Calculated properties

## TiTa₄W₅ in P4/mmm
DFT (r2SCAN) results
states at Fermi level with spin-orbit coupling: 0.94 per eV per atom
cohesive energy with spin-orbit coupling: 7.31 eV/atom

## tetragonal pentatantalum trisilicide, Ta 4f, reference: tantalum, in space group 229
DFT (r2SCAN) results
binding energy from the Fermi level: 22.34 eV
binding energy shift: 0.74 eV
initial state part of the shift: 0.63 eV
screening part of the shift: 0.11 eV

## Sr3VO6 in Cmc21
DFT (r2SCAN) results
mean on site force constant (Sr): 118 N/m
mean on site force constant (V): 812 N/m
mean on site force constant (O): 180 N/m

## V12CrSn3 in Pmmm
DFT (r2SCAN) results
electrons per atom (filled shells, Sn 5p): 3.2
band centre from the Fermi level (filled shells, Sn 5p): -3.49 eV

## Na4SnSe4 in P-421c
r2SCAN+rVV10 results
elastic constant (C11): 41.0 GPa
elastic constant (C12): 11.0 GPa
elastic constant (C13): 17.3 GPa
elastic constant (C33): 53.4 GPa
elastic constant (C44): 5.9 GPa
elastic constant (C66): 11.6 GPa

## C₂₀H₁₅FN₂O₂ in P1̄
r2SCAN+rVV10 results
energy above hull: 260 meV/atom
cohesive energy: 5.25 eV/atom
density: 1.49 g/cm³

## BaSrMgAs₂ in Cmc2₁
r2SCAN+rVV10 and r2SCAN results
mean longitudinal polar phonon: 23 meV

## potassium amide (KNH₂) in P2₁/m, (001) face, top layer 2 H, then N, from the bulk band edges
r2SCAN+rVV10 results
surface electron affinity: 1.29 eV

## NaCdIrH₆ in F4̄3m, at 7.5 GPa
HLE17 results
calculated band gap: 4.20 eV

## Ga₂TeS₂ in I4₁md
r2SCAN+rVV10 results
mean Bader charge (Ga): 1.09 e
mean Bader charge (Te): -0.44 e
mean Bader charge (S): -0.88 e

## GaAlTe₃ in Cc
PET-MAD-S 1.6+D3(BJ) (machine-learned potential) results
elastic Debye temperature: 204.2 K

## CaRhZnGe₂ in I4̄m2
DFT (r2SCAN) results
interband ε2 (3 eV): 14
interband ε2 (5 eV): 7.6

## Mg₈B₅N₁₀I in Imma, at 300 K
DFT (r2SCAN) results
cubic forces at classical thermal displacements percent of harmonic: 16
four phonon percent of heat carrying phonons scattering: 9
tunnelling percent of conductivity: 7

## ScZrPtGa in Amm2
DFT (r2SCAN) results
interband ε2 (0.5 eV): 41
interband ε2 (0.75 eV): 48
interband ε2 (1 eV): 34
interband ε2 (1.25 eV): 29
interband ε2 (1.5 eV): 31
interband ε2 (2 eV): 19

## GaTe in R3m, at 600 K
r2SCAN+rVV10 results
median speed (heat carriers along the worst direction): 0.91 km/s
median lifetime (heat carriers along the worst direction): 41 ps

## Sr₂Cu(AsO₄)₂ in C2/m, at 300 K
DFT (r2SCAN) results
lattice thermal conductivity within one 100 nm grain (a): 1.5 W/(m K)
lattice thermal conductivity within one 100 nm grain (b): 1.9 W/(m K)
lattice thermal conductivity within one 100 nm grain (c): 1.3 W/(m K)

## SrMgRhZn in R3m
DFT (r2SCAN) results
width of hyperbolic range: 0.00 eV
mean interband ε2 from 800 to 2500 nm: 30

## Hf₂ZrAlN in Cmcm
DFT (r2SCAN) results
permittivity at 633 nm (ε1): 6.2
permittivity at 633 nm (ε2): 18

## CaIrGaMg in R3m
PET-OMAD-S (machine-learned potential) results
remark: without LO-TO splitting
top optical phonon: 352 cm⁻¹

## Zn₃BN₃ in P6₃/m, (101̄0) face
DFT (r2SCAN) results
surface energy: 1.10 J/m²

## normal spinel magnesium orthotitanate, O interstitial (Oᵢ), in the growth that favours it most
r2SCAN with HSE06 band edges results
formation energy with Fermi level in mid gap: 3.12 eV

## ScZnAl in P6₃/mmc
DFT (r2SCAN) results
nearest neighbours (Zn–Al): 2.52 Å
nearest neighbours (Sc–Zn): 2.99 Å

## nickel orthotitanate (Ni₂TiO₄) in Cmmm
r2SCAN+U results
calculated least direct gap: 3.28 eV

## cubic Sc₄C₃(100)/tetragonal AgYTe₂(001) junction
r2SCAN+rVV10 results
shortest distance across: 2.25 Å

## rhombohedral lanthanum aluminate in R3̄c, Hf-vacancy pair (Hf_{Al}–V_{O})
hybrid DFT (HSE06) results
net spin moment (charge +3): 0 μB
net spin moment (charge +2): 1 μB
net spin moment (charge +1): 0 μB

## La₂TiVN₅ in Cmc2₁, (010) face, top layer a half layer of N, then N, from the bulk band edges
hybrid DFT (HSE06) results
surface electron affinity: 4.11 eV

## LaFeO₄ in I4₁/amd
hybrid DFT (HSE06) results
calculated band gap: 1.70 eV

## LiZr₈Nb₇C₁₆ in P1̄
DFT (r2SCAN) results
bulk modulus: 252 GPa

## SrPd9Ge2 in I41/amd
DFT (r2SCAN) results
states at the Fermi level per eV per atom of its element (Sr 4d): 0.20
states at the Fermi level per eV per atom of its element (Pd 4d): 0.29
states at the Fermi level per eV per atom of its element (Ge 4s): 0.12
states at the Fermi level per eV per atom of its element (Ge 4p): 0.29

## Na₃Pm₂BiTe₆ in C2/m
r2SCAN+rVV10 shifted to the HSE06 gap results
refractive index at 589 nm (perpendicular to the ab plane): 3.11
refractive index at 589 nm (along b): 3.45
refractive index at 589 nm (along a): 3.46

## MgInGaSe₄ in I4̄, at 600 K
r2SCAN+rVV10 results
median free path (heat carriers): 37 nm
median speed (heat carriers): 2.0 km/s
median lifetime (heat carriers): 17 ps

## 4Hc-tantalum diselenide
r2SCAN+rVV10 results
vibrational free energy (50 K): 30 meV/atom
vibrational free energy (100 K): 26 meV/atom
vibrational free energy (200 K): 7 meV/atom
vibrational free energy (298 K): -24 meV/atom
vibrational free energy (600 K): -160 meV/atom
vibrational free energy (1000 K): -399 meV/atom